Calculated properties

SnIn2CdO6 in R3 (ε_[1-100] = +3%, uniaxial) was studied in r2SCAN, where its lowest optical phonon frequency at Γ (imaginary shown as negative) equals 102.9 cm⁻¹, its average high-frequency dielectric constant equals 4.504 and its polarization-averaged long-wavelength refractive index equals 2.122.

In2K3Cl5 in I4/mmm (cell parameters taken from K3In2Br5) was studied in PBEsol, where its lowest optical phonon frequency at Γ (imaginary shown as negative) equals -41.61 cm⁻¹, its average high-frequency dielectric constant equals 3.305 and its polarization-averaged long-wavelength refractive index equals 1.818.

Al2TiSr3O9 in P-3m1 (under biaxial strain of +1% in the (0001) plane, other dimensions fixed) was studied in MACE-MPA-0 (machine-learned potential), where its lowest optical phonon frequency at Γ (imaginary shown as negative) equals 100.3 cm⁻¹.

Measurements on unstrained WCaO4 (scheelite, I41/a) find an electronic permittivity of 3.75 (along c) and a size of the birefringence of 0.016 (at 589 nm, natural). Measurements on unstrained WCaO4 (tetragonal, I41/a) find a refractive index of 1.92 (anisotropic). scheelite-type WCaO4 ((001) in-plane biaxial strain of +0.75%) was studied in PBEsol, where its lowest optical phonon frequency at Γ (imaginary shown as negative) equals 79.97 cm⁻¹, its average high-frequency dielectric constant equals 3.905, its polarization-averaged long-wavelength refractive index equals 1.976 and its Δn (ne − no) equals 0.018.